Calculated properties

crystal  space group  system  functional  remark  result  measured
ZnGa5Al2  #2  -  r2SCAN  -  ħω_p 10.19 eV; r.m.s. Fermi speed 13.9 ×10⁵ m/s; λ × ρ_0 6.96 ×10⁻¹⁶ Ω m²; lowest Drude plasma frequency 9.72 eV; largest principal plasma frequency 10.87 eV; electrical resistivity times electron mean free path (ρ·λ) for transport along the best axis 6.22 ×10⁻¹⁶ Ω m²  -
Pm-3m YPd3(110) on P-4m2 InGaAs2(100) [zincblende (110)]  -  -  r2SCAN+rVV10 with HSE06 band edges  this method failed a lab check: a barrier's change between two metals on one substrate  electron Schottky barrier 0.28 eV; hole Schottky barrier 0.28 eV  -
CaMg2Bi2  #164  Mg-site Li  r2SCAN+rVV10 with HSE06 band edges  -  charge-state transition level (-/0) referenced to the VBM 0.01 eV; charge-state transition level (-/0) under the CBM 1.10 eV  -
Ag2ZrIn  #225  -  r2SCAN  -  elastic modulus c11 124 GPa; elastic modulus c12 110 GPa; elastic modulus c44 66.9 GPa  -
rock-salt SrO  Fm-3m  -  LDA  -  theoretical bandgap 3.17 eV  band gap 6.0 eV
Sr2PN3  Cmce  -  HSE06  -  theoretical bandgap 3.39 eV  -
Zr2BiP  P63/mmc  -  r2SCAN  -  modulus of rigidity (G) 67.1 GPa; elastic modulus 168 GPa; Poisson ratio 0.25; density 7.97 g/cc; K 112 GPa; universal anisotropy index A^U 0.59  -
Pb6S5  #12  -  r2SCAN+rVV10  -  formation enthalpy -0.51 eV atom⁻¹  -
colquiriite-type LiCaCrF6  -  -  r2SCAN+U  -  theoretical direct band gap 4.28 eV  -
CuI  #12  -  rVV10  -  lowest zone-center optical phonon frequency (negative if imaginary) -49.42 1/cm  -
Ag3InAl2Se6  #82  -  r2SCAN + SOC  The undoped crystal's own electrons and holes change the coefficient by 10 μV/K or more up to 10¹⁸ per cm³ at 900 K, and the second set's often at heavier doping and lower temperature too. Those values hang on the gap, and on giving electrons and holes the same relaxation time. r2SCAN usually makes a gap too narrow. HSE06 gives these bands a gap of 1.75 eV  S (undoped, τ ∝ 1/DOS, 900 K) -657 uV/K  -
C4H5ON2I  #2  n-type conduction  r2SCAN + SOC  -  maximum PF/τ at room temperature 16 ×10¹⁰ W/(m K² s); maximum PF/τ at 600 K 26 ×10¹⁰ W/(m K² s); maximum PF/τ at 900 K 33 ×10¹⁰ W/(m K² s)  -
GdMn2O5  Pbam  -  r2SCAN  -  largest local moment 6.88 μ_B; μ_0M 0.00 T; energy gain of the FM state over the most stable alternative spin configuration -21 meV per magnetic atom  -
hexagonal VB2  -  -  r2SCAN  -  T_c (μ* = 0.10) 0.36 K; T_c (μ* = 0.16) 0.00 K  -
GeAsSe  #52  Se-site Br  r2SCAN+rVV10 with HSE06 band edges  further charges may be stable  charge-state transition level (-/+) referenced to the VBM 1.50 eV; charge-state transition level (-/+) under the CBM 0.77 eV  -
rock-salt CsF  Fm-3m  holes  HSE06 + SOC  -  thermoelectric power (TEP) at 600 K with doping of 1e+18 per cubic centimetre 838 uV/K; thermoelectric power (TEP) at 600 K with doping of 1e+19 per cubic centimetre 640 uV/K; thermoelectric power (TEP) at 600 K with doping of 1e+20 per cubic centimetre 442 uV/K; thermoelectric power (TEP) at 600 K with doping of 1e+21 per cubic centimetre 249 uV/K  -
Cs4AgI3  #65  pressurized to 8 GPa  PBEsol  doubtful: two programs disagree under PBEsol  average ε_∞ 5.600; static refractive index n(0) averaged over directions 2.366  -
YFe3(BO3)4  #152  -  r2SCAN+U  -  bulk modulus B 164 GPa  -
UV2  Fd-3m  neutral V vacancy, 24-atom cell  HSE06  -  DOS near E_F (about ±0.4 eV) 1.103 states/eV per atom  -
amorphous Ge24As22S29Se25  -  -  r2SCAN with HSE06's shift  a learned potential made the glass  refractive index n at λ = 1550 nm 2.596  -
Zn2In3AlO8  R-3m  -  SevenNet-l3i5+D3(BJ) (machine-learned potential)  -  second-order elastic constant C44 59.76 GPa; Hill-averaged Poisson ratio 0.322; longitudinal sound speed in the polycrystalline material 6.279 km s⁻¹; transverse wave speed c_T in a polycrystalline solid 3.218 km s⁻¹; θ_D from the mean sound velocity 466.3 K  -
Ba2BeP2  #72  temp. 600 K  r2SCAN+rVV10  -  50% quantile of the κ_L-weighted phonon frequency distribution for a 100 nm grain size 50 1/cm; 90% quantile of the κ_L-weighted phonon frequency distribution for a 100 nm grain size 172 1/cm  -
Mg2Cd2HgTe5  #160  -  GW (G0W0@r2SCAN)  -  theoretical bandgap 1.41 eV  -
Y6Se5S  #12  -  r2SCAN  -  number of electrons in occupied 4d states per Y atom 2.2; number of electrons in occupied 4p states per Se atom 4.6; occupied Se 4p band centre relative to E_F -5.07 eV; number of electrons in occupied 3p states per S atom 4.4; occupied S 3p band centre relative to E_F -5.84 eV  -